DFT results

When CuWO4 (copper tungstate) (P21/c, No. 14) is calculated with r²SCAN+U, the Cu spin moment magnitude (with SOC) is 0.72 μ_B.

When CoPd5 intermetallic (Cmmm, No. 65) is calculated with HSE03, the DOS near EF (about ±0.2 eV) is 0.418 states/eV per atom, the spin polarisation near the Fermi level is -48.41 % and the largest atomic spin magnetic moment is 2.543 μ_B.

We ran r2SCAN on TmSnGe (thulium tin germanide) (Cmcm, No. 63) and found that its Ge–Ge nearest-neighbor distance is 2.63 angstrom, its Sn–Sn nearest-neighbor distance is 2.92 angstrom and its Tm–Ge nearest-neighbor distance is 2.99 angstrom.

When substitutional nitrogen on the oxygen site (NO) in BaMgTe2O7 (Ama2, No. 40) (on the 4b lattice site at 0.25, 0.49, 0.96) is calculated with r²SCAN with HSE06 band edges, the E_ZPL (hole capture, initial charge -1) is 2.18 eV, the lattice relaxation energy for hole capture by the -1 charge state is 1.22 eV, the mean phonon energy Eph for capture of a hole by the -1 charge state is 48 meV, the lower-bound Huang-Rhys factor for capture of a hole by the defect with charge -1 is 25.7, the classical hole capture barrier (q = -1) is 0.19 eV and the emission peak energy for radiative hole capture in charge state -1 is 0.96 eV.

When MoMn8Ru3 (P3m1) is calculated with r2SCAN, the bulk modulus K is 134 GPa.

We ran r2SCAN on Li3Ce3TiS8 (lithium cerium titanium sulfide) (R-3m, No. 166) and found that its ħω_p is 0.39 eV, its root-mean-square Fermi velocity is 0.67 ×10⁵ m/s, its electrical resistivity times electron MFP is 329 ×10⁻¹⁶ Ω m², its minimum unscreened plasma frequency is 0.13 eV, its ħω_p (max) is 0.47 eV and its resistivity scaling figure of merit ρλ for the best axis is 237 ×10⁻¹⁶ Ω m².

We ran vdW-DF-C09 on Hf8Mo (I4/mmm) (on the lattice of Ta8Mo) and found that its DOS near EF (about ±0.2 eV) is 1.206 states/eV per atom.

We ran r2SCAN on ScTi4Co5 intermetallic (P4/mmm, No. 123) and found that its single-crystal elastic constant C11 is 262 GPa, its single-crystal elastic constant C12 is 89.5 GPa, its single-crystal elastic constant C13 is 88.0 GPa, its single-crystal elastic constant C33 is 261 GPa, its single-crystal elastic constant C44 is 84.9 GPa and its single-crystal elastic constant C66 is 86.6 GPa.

When BaMnAs (barium manganese arsenide) (P4/nmm, No. 129) is calculated with LDA, the DOS near EF (about ±0.2 eV) is 0.710 states/eV per atom, the spin polarisation near the Fermi level is -25.07 % and the largest atomic spin magnetic moment is 1.740 μ_B.

When Y3(SeO3)4F (P63, No. 173) is calculated with r2SCAN, the phonon free energy Fph(50 K) is 65 meV per atom, the phonon free energy Fph(100 K) is 62 meV per atom, the phonon free energy Fph(200 K) is 51 meV per atom, the phonon free energy Fph(298 K) is 32 meV per atom, the phonon free energy Fph(600 K) is -63 meV per atom and the phonon free energy Fph(1000 K) is -244 meV per atom.

We ran r²SCAN with spin–orbit coupling on ZnPdTeO6 (P-31c) and found that its Seebeck coefficient at zero doping and 900 K with 1/τ(E) ∝ DOS(E) is -559 uV/K.

When YFe5B2 (Immm) is calculated with r2SCAN, the single-crystal elastic constant C11 is 228 GPa, the single-crystal elastic constant C12 is 116 GPa, the single-crystal elastic constant C13 is 145 GPa, the single-crystal elastic constant C22 is 330 GPa, the single-crystal elastic constant C23 is 80.0 GPa and the single-crystal elastic constant C33 is 279 GPa.

We ran r2SCAN on TaRh5Al4 (P4/mmm) and found that its elastic shear modulus is 124 GPa, its elastic modulus is 313 GPa, its Poisson's ratio is 0.27, its mass density is 9.77 g/cm^3, its bulk modulus of elasticity is 226 GPa and its elastic anisotropy (universal index) is 0.04.

We ran r2SCAN on Sr2MgAg4Ge3 (strontium magnesium silver germanide) (P-4m2, No. 115) and found that its position of the reflectivity dip is 410 nm and its reflectance at the dip minimum is 39 %.

We ran vdW-DF2 on the (110) surface of BNbO4 (F-43m) (5.4 Å film) and found that its E_vac − E_CBM is 5.59 eV.

When CoPt2Te4 (cobalt platinum telluride) (P-3m1, No. 164) is calculated with r²SCAN+rVV10, the cell volume per atom is 24.0 Å³ per atom.